First-principles data

crystal; symmetry; case; method; remark; result; expt.
tetragonal potassium azide; -; -; PBE+D3; of the electrons alone, at long wavelengths; "optical index n 1.60; double refraction 0.233"; size of the birefringence 0.14 (at 589 nm, approximate value)
MgCr₅S₈; I4̄m2; temperature: 300 K; r²SCAN; -; "lattice thermal conductivity along the a axis within a single 100 nm grain 6.2 W/mK; lattice thermal conductivity κL of an individual 100 nm crystallite along the b axis 6.2 W/mK; κL along c in a single 100 nm grain 4.8 W/mK"; -
Rb₂TlCo₂F₇; Imm2; -; r²SCAN+U; -; "E above hull 18 meV per atom; ρ 5.53 g/cm³; spin-orbit-corrected formation energy per atom -2.514 eV per atom"; -
LiNiPaS3; P21/m; -; r²SCAN; -; "E above hull 35 meV per atom; E_coh 5.01 eV per atom; ρ 5.99 g/cm³; spin-orbit-corrected formation energy per atom -1.439 eV per atom"; -